Calculated properties

| compound | space group | functional | result |
|---|---|---|---|
| NbSn2 | Fddd | r²SCAN | electric field gradient (EFG) V_zz at niobium nuclei -9.46 ×10²¹ V/m²; EFG asymmetry (Nb) 0.17; Nb quadrupolar coupling constant C_Q (absolute value) 73.2 MHz; frequency of the uppermost Nb NQR line 12.2 MHz |
| SrCo2Si2 | Cmcm | r²SCAN | electric field gradient (EFG) V_zz at strontium nuclei -9.07 ×10²¹ V/m²; EFG asymmetry (Sr) 0.36; Sr quadrupolar coupling constant C_Q (absolute value) 66.9 MHz; frequency of the uppermost Sr NQR line 11.0 MHz; electric field gradient (EFG) V_zz at cobalt nuclei 4.69 ×10²¹ V/m²; EFG asymmetry (Co) 0.54 |
| C7H6Cl2N2S | P-1 | r2SCAN+rVV10 | electric field gradient (EFG) V_zz at sulfur nuclei 21.6 ×10²¹ V/m²; EFG asymmetry (S) 0.42; S quadrupolar coupling constant C_Q (absolute value) 36.3 MHz; frequency of the uppermost S NQR line 18.7 MHz |
| RaSr3Pb2 | Pmc21 | r²SCAN | electric field gradient (EFG) V_zz at radium nuclei 13.7 ×10²¹ V/m²; EFG asymmetry (Ra) 0.33 |
| Y2Rh3GaSi4 | P-4m2 | r²SCAN | electric field gradient (EFG) V_zz at yttrium nuclei 4.42 ×10²¹ V/m²; EFG asymmetry (Y) 0.32; electric field gradient (EFG) V_zz at gallium nuclei -3.51 ×10²¹ V/m²; EFG asymmetry (Ga) 0.00; Ga quadrupolar coupling constant C_Q (absolute value) 14.5 MHz; frequency of the uppermost Ga NQR line 7.26 MHz |
| RaSrHfZrO6 | P21/m | r²SCAN | electric field gradient (EFG) V_zz at radium nuclei 4.99 ×10²¹ V/m²; EFG asymmetry (Ra) 0.39; electric field gradient (EFG) V_zz at strontium nuclei -2.49 ×10²¹ V/m²; EFG asymmetry (Sr) 0.03; Sr quadrupolar coupling constant C_Q (absolute value) 18.4 MHz; frequency of the uppermost Sr NQR line 3.06 MHz |
| SrAuSi | P213 | r²SCAN | electric field gradient (EFG) V_zz at strontium nuclei 1.69 ×10²¹ V/m²; EFG asymmetry (Sr) 0.00; Sr quadrupolar coupling constant C_Q (absolute value) 12.4 MHz; frequency of the uppermost Sr NQR line 2.07 MHz |
| CaZn2Al4 | Cmmm | r²SCAN | electric field gradient (EFG) V_zz at calcium nuclei 0.80 ×10²¹ V/m²; EFG asymmetry (Ca) 0.28; Ca quadrupolar coupling constant C_Q (absolute value) 0.788 MHz; frequency of the uppermost Ca NQR line 0.168 MHz; electric field gradient (EFG) V_zz at zinc nuclei -1.76 ×10²¹ V/m²; EFG asymmetry (Zn) 0.42 |
| CsScIn2I6 | R3 | r2SCAN+rVV10 | electric field gradient (EFG) V_zz at cesium nuclei 0.79 ×10²¹ V/m²; EFG asymmetry (Cs) 0.00; Cs quadrupolar coupling constant C_Q (absolute value) 0.066 MHz; frequency of the uppermost Cs NQR line 0.014 MHz; electric field gradient (EFG) V_zz at scandium nuclei -0.21 ×10²¹ V/m²; EFG asymmetry (Sc) 0.00 |
| HfTiAs | I4/mmm | r²SCAN | electric field gradient (EFG) V_zz at hafnium nuclei -15.9 ×10²¹ V/m²; EFG asymmetry (Hf) 0.00; Hf quadrupolar coupling constant C_Q (absolute value) 1297 MHz; frequency of the uppermost Hf NQR line 278 MHz; electric field gradient (EFG) V_zz at titanium nuclei -3.34 ×10²¹ V/m²; EFG asymmetry (Ti) 0.00 |
| HfTa5B4 | P4/m | r²SCAN | electric field gradient (EFG) V_zz at hafnium nuclei 7.18 ×10²¹ V/m²; EFG asymmetry (Hf) 0.00; Hf quadrupolar coupling constant C_Q (absolute value) 585 MHz; frequency of the uppermost Hf NQR line 125 MHz; electric field gradient (EFG) V_zz at boron nuclei 0.19 ×10²¹ V/m²; EFG asymmetry (B) 0.94 |
| Ag3BiTe4 | Pmn21 | r2SCAN+rVV10 | electric field gradient (EFG) V_zz at bismuth nuclei -1.50 ×10²¹ V/m²; EFG asymmetry (Bi) 0.90; Bi quadrupolar coupling constant C_Q (absolute value) 15.4 MHz; frequency of the uppermost Bi NQR line 2.38 MHz |
| Rb3CeSc3Se8 | R-3m | r2SCAN+rVV10 | electric field gradient (EFG) V_zz at scandium nuclei -0.34 ×10²¹ V/m²; EFG asymmetry (Sc) 0.90; Sc quadrupolar coupling constant C_Q (absolute value) 1.81 MHz; frequency of the uppermost Sc NQR line 0.355 MHz |
| Ca2PbUS6 | R3 | r2SCAN+rVV10 | electric field gradient (EFG) V_zz at lead nuclei 4.29 ×10²¹ V/m²; EFG asymmetry (Pb) 0.00 |
| strontium hydroxide iodide | C2/m | r²SCAN | electric field gradient (EFG) V_zz at strontium nuclei 7.48 ×10²¹ V/m²; EFG asymmetry (Sr) 0.72; Sr quadrupolar coupling constant C_Q (absolute value) 55.2 MHz; frequency of the uppermost Sr NQR line 8.80 MHz; electric field gradient (EFG) V_zz at oxygen nuclei 13.0 ×10²¹ V/m²; EFG asymmetry (O) 0.02 |
| LaY2HfN4 | P2/m | r²SCAN | electric field gradient (EFG) V_zz at lanthanum nuclei -14.3 ×10²¹ V/m²; EFG asymmetry (La) 0.15; La quadrupolar coupling constant C_Q (absolute value) 71.2 MHz; frequency of the uppermost La NQR line 15.2 MHz; electric field gradient (EFG) V_zz at hafnium nuclei -12.7 ×10²¹ V/m²; EFG asymmetry (Hf) 0.31 |
| La5Zn4In | P4/mmm | r²SCAN | electric field gradient (EFG) V_zz at indium nuclei -8.01 ×10²¹ V/m²; EFG asymmetry (In) 0.00; In quadrupolar coupling constant C_Q (absolute value) 149 MHz; frequency of the uppermost In NQR line 24.9 MHz |
| Cs6TlSb3 | P21/m | r2SCAN+rVV10 | electric field gradient (EFG) V_zz at thallium nuclei 51.3 ×10²¹ V/m²; EFG asymmetry (Tl) 0.14 |
| CuHfF6 | C2/m | r2SCAN+U | electric field gradient (EFG) V_zz at copper nuclei 31.8 ×10²¹ V/m²; EFG asymmetry (Cu) 0.15; Cu quadrupolar coupling constant C_Q (absolute value) 169 MHz; frequency of the uppermost Cu NQR line 85.0 MHz; electric field gradient (EFG) V_zz at hafnium nuclei 12.7 ×10²¹ V/m²; EFG asymmetry (Hf) 0.22 |
| Ba3Rh7B2 | R-3m | r²SCAN | electric field gradient (EFG) V_zz at boron nuclei -0.60 ×10²¹ V/m²; EFG asymmetry (B) 0.00; B quadrupolar coupling constant C_Q (absolute value) 0.591 MHz; frequency of the uppermost B NQR line 0.296 MHz |
| PdPt7Bi2As2 | I4/mmm | r²SCAN | electric field gradient (EFG) V_zz at bismuth nuclei -15.2 ×10²¹ V/m²; EFG asymmetry (Bi) 0.00; Bi quadrupolar coupling constant C_Q (absolute value) 155 MHz; frequency of the uppermost Bi NQR line 25.8 MHz; electric field gradient (EFG) V_zz at arsenic nuclei -9.10 ×10²¹ V/m²; EFG asymmetry (As) 0.00 |
| MgInGa | P-62m | r²SCAN | electric field gradient (EFG) V_zz at magnesium nuclei 0.52 ×10²¹ V/m²; EFG asymmetry (Mg) 0.43; Mg quadrupolar coupling constant C_Q (absolute value) 2.51 MHz; frequency of the uppermost Mg NQR line 0.729 MHz; electric field gradient (EFG) V_zz at indium nuclei 3.54 ×10²¹ V/m²; EFG asymmetry (In) 0.72 |
| BaRuIrP2 | I-4m2 | r²SCAN | electric field gradient (EFG) V_zz at barium nuclei -10.2 ×10²¹ V/m²; EFG asymmetry (Ba) 0.00; Ba quadrupolar coupling constant C_Q (absolute value) 58.2 MHz; frequency of the uppermost Ba NQR line 29.1 MHz; EFG asymmetry (Ru) 0.00 |
| BaPdTe | P63/mmc | r2SCAN+rVV10 | electric field gradient (EFG) V_zz at barium nuclei -2.01 ×10²¹ V/m²; EFG asymmetry (Ba) 0.00; Ba quadrupolar coupling constant C_Q (absolute value) 11.5 MHz; frequency of the uppermost Ba NQR line 5.73 MHz; electric field gradient (EFG) V_zz at tellurium nuclei -18.3 ×10²¹ V/m²; EFG asymmetry (Te) 0.00 |
| LiNp5S8 | P1 | r²SCAN | electric field gradient (EFG) V_zz at lithium nuclei 0.064 ×10²¹ V/m²; EFG asymmetry (Li) 0.47; Li quadrupolar coupling constant C_Q (absolute value) 0.062 MHz; frequency of the uppermost Li NQR line 0.032 MHz |
| YSc2Ga6 | P6/mmm | r²SCAN | electric field gradient (EFG) V_zz at gallium nuclei 3.64 ×10²¹ V/m²; EFG asymmetry (Ga) 0.70; Ga quadrupolar coupling constant C_Q (absolute value) 15.1 MHz; frequency of the uppermost Ga NQR line 8.12 MHz |
| PbCd2UO6 | R-3 | r²SCAN | electric field gradient (EFG) V_zz at lead nuclei 9.68 ×10²¹ V/m²; EFG asymmetry (Pb) 0.00; electric field gradient (EFG) V_zz at cadmium nuclei 12.1 ×10²¹ V/m²; EFG asymmetry (Cd) 0.00; electric field gradient (EFG) V_zz at uranium nuclei -25.1 ×10²¹ V/m²; EFG asymmetry (U) 0.00 |
| Ca3Ni6PtC2 | R-3m | r²SCAN | electric field gradient (EFG) V_zz at nickel nuclei -2.43 ×10²¹ V/m²; Ni quadrupolar coupling constant C_Q (absolute value) 9.51 MHz; frequency of the uppermost Ni NQR line 4.76 MHz; EFG asymmetry (C) 0.00 |
| sodium manganese silicate | Pc | r2SCAN+U | electric field gradient (EFG) V_zz at manganese nuclei -1.11 ×10²¹ V/m²; EFG asymmetry (Mn) 0.90; Mn quadrupolar coupling constant C_Q (absolute value) 8.85 MHz; frequency of the uppermost Mn NQR line 2.38 MHz; electric field gradient (EFG) V_zz at silicon nuclei 0.134 ×10²¹ V/m²; EFG asymmetry (Si) 0.58 |
| MnZrI6 | P-31c | r2SCAN+U+rVV10 | electric field gradient (EFG) V_zz at manganese nuclei -0.25 ×10²¹ V/m²; EFG asymmetry (Mn) 0.00; Mn quadrupolar coupling constant C_Q (absolute value) 1.99 MHz; frequency of the uppermost Mn NQR line 0.596 MHz; electric field gradient (EFG) V_zz at zirconium nuclei -0.35 ×10²¹ V/m²; EFG asymmetry (Zr) 0.00 |
| MgAu2F8 | C2/m | r2SCAN+rVV10 | electric field gradient (EFG) V_zz at magnesium nuclei -1.01 ×10²¹ V/m²; EFG asymmetry (Mg) 0.95; Mg quadrupolar coupling constant C_Q (absolute value) 4.85 MHz; frequency of the uppermost Mg NQR line 1.29 MHz |
| Au3SbS3 | P21/c | r2SCAN+rVV10 | electric field gradient (EFG) V_zz at antimony nuclei -18.7 ×10²¹ V/m²; EFG asymmetry (Sb) 0.10; Sb quadrupolar coupling constant C_Q (absolute value) 246 MHz; frequency of the uppermost Sb NQR line 73.5 MHz |